formula; symmetry; system; method; remark; result; expt.
Sr3ZnPdO6; R-3c, #167; interstitial H atom; r2SCAN with HSE06 band edges; -; "transition level ε(0/1+) measured from the VBM 2.47 eV; transition level ε(0/1+) measured down from the CBM 1.36 eV; transition level ε(1-/0) measured from the VBM 3.00 eV; transition level ε(1-/0) measured down from the CBM 0.83 eV"; -
15R-SiC; -; N at the C position, crystallographic site 3a located at 0, 0, 0.58; HSE06; -; "transition level ε(0/1+) measured from the VBM 2.81 eV; transition level ε(0/1+) measured down from the CBM 0.05 eV"; SiC (15R, R3m): defect level below the conduction band = 0.1 eV (for N, donor, deeper level, cubic site), defect level below the conduction band = 53 meV (for N, donor, shallower sites, Hall effect)
baddeleyite (ZrO2); -; vacancy-La pair (V_O–La_Zr); r2SCAN; -; "transition level ε(1+/2+) measured from the VBM -0.52 eV; transition level ε(0/1+) measured from the VBM 3.16 eV; transition level ε(1-/0) measured from the VBM 3.82 eV; transition level ε(2-/1-) measured from the VBM 4.29 eV"; -
Cu6Zn3Sn3Se4S8; Cm, #8; Cu-site vacancy, Wyckoff 4b, (x, y, z) = (0.16, 0.25, 0.33); HSE06; -; "transition level ε(1-/0) measured from the VBM 0.05 eV; transition level ε(1-/0) measured down from the CBM 0.88 eV"; -
Ti3GeO8; C222; Sm on Ti's site, site 4k at 0.25 0.25 0.75; r2SCAN with HSE06 band edges; 4f levels left out; "transition level ε(1-/0) measured from the VBM 1.16 eV; transition level ε(1-/0) measured down from the CBM 2.80 eV"; -
rutile SnO2; P42/mnm, #136; Pt at the Sn position; HSE06; -; "transition level ε(0/1+) measured from the VBM 0.77 eV; transition level ε(0/1+) measured down from the CBM 2.07 eV"; -
InO; I4/mmm, #139; O-site vacancy; r2SCAN with HSE06 band edges; further charges may be stable; "transition level ε(0/2+) measured from the VBM 1.36 eV; transition level ε(0/2+) measured down from the CBM 0.27 eV"; -
LiNbO3-type MgTiO3; -; Ti antisite on the Mg site; HSE06; -; "transition level ε(1+/2+) measured from the VBM 3.79 eV; transition level ε(1+/2+) measured down from the CBM 1.32 eV; transition level ε(0/1+) measured from the VBM 4.56 eV; transition level ε(0/1+) measured down from the CBM 0.55 eV; transition level ε(1-/0) measured from the VBM 4.67 eV; transition level ε(1-/0) measured down from the CBM 0.44 eV"; -
Sr2NbN3; C2/c, #15; Ti at the Nb position; r2SCAN with HSE06 band edges; -; "transition level ε(2+/3+) measured from the VBM 0.42 eV; transition level ε(2+/3+) measured down from the CBM 2.94 eV"; -
4H-ZnS; -; Zn antisite on the S site, crystallographic site 2a located at 0, 0, 0.19; r2SCAN with HSE06 band edges; further charges may be stable; "transition level ε(1+/2+) measured from the VBM 1.74 eV; transition level ε(1+/2+) measured down from the CBM 1.66 eV; transition level ε(0/1+) measured from the VBM 1.99 eV; transition level ε(0/1+) measured down from the CBM 1.41 eV; transition level ε(1-/0) measured from the VBM 2.78 eV; transition level ε(1-/0) measured down from the CBM 0.63 eV"; -
MgBe2Te3; Cc; interstitial Te; HSE06; -; "transition level ε(2-/1-) measured from the VBM 2.17 eV; transition level ε(2-/1-) measured down from the CBM 0.58 eV"; -
amorphous TeO2; -; interstitial N, mean over sites; r2SCAN; "the same calculation in HSE06 failed its lab check; a learned potential made the glass"; "transition level ε(0/1+) measured from the VBM 1.31 eV; transition level ε(1-/0) measured from the VBM 1.37 eV; transition level ε(2-/1-) measured from the VBM 2.05 eV; transition level ε(3-/2-) measured from the VBM 0.73 eV; transition level ε(1-/1+) measured from the VBM 1.34 eV; transition level ε(3-/1-) measured from the VBM 1.39 eV"; -